Q: What does r2SCAN+rVV10 give for CoAuTe4 (P2/m)?
A: The average QTAIM charge of Co is 0.18 e, the average QTAIM charge of Au is -0.28 e and the average QTAIM charge of Te is 0.02 e.